optB86b-vdW+SOC gives TiAuAg [No. 107] a net moment per formula unit of 0.45 μB. r²SCAN predicts that Bi16HfSn15O56 [R-3] has a total magnetic moment of 0.00 μB/formula unit. r²SCAN gives NiTiN [No. 129] a total magnetic moment per formula unit of 0.00 μB. GGA-PBEsol gives Cr2Pd5Pt [No. 139] (remark: not the ground state) a total spin moment of 5.10 μB per formula unit. r2SCAN+D4 predicts that TaSi2P4 [P-3m1] has a total magnetic moment of 0.00 μB per formula unit. r²SCAN predicts that tungsten digermanide (WGe2) [No. 12] has a net magnetic moment of 0.00 μB per formula unit. r²SCAN predicts that RhPd3Pt4 [No. 139] has a magnetic moment of 2.97 μB/formula unit. r2SCAN+rVV10 gives LiTl2RhCl6 [No. 164] a net moment of 0.00 μB/formula unit. r2SCAN+rVV10 predicts that chalcopyrite silver indium ditelluride has a net magnetic moment of 0.00 μB/formula unit. r²SCAN gives Zr2Ag [No. 139] a net magnetic moment of 0.00 μB per formula unit. r2SCAN+rVV10 gives KAs2Te [No. 15] a total magnetic moment of 0.00 μB/formula unit. r²SCAN predicts that copper aluminium ditelluride (CuAlTe2) [No. 65] has a net moment of 0.00 μB per formula unit. GGA-PBE predicts that BaAu2Bi2 [No. 65] has a total magnetic moment of 0.00 μB per formula unit. r2SCAN+rVV10 gives VO(NO3)3 [P21/c] a total spin moment of 0.00 μB/formula unit. GGA-PBEsol predicts that RuRhFe2P4 [No. 6] has a total magnetic moment per formula unit of 0.13 μB. r2SCAN+U predicts that La4Co3FeO12 [No. 2] has a magnetic moment of 9.0 μB per formula unit.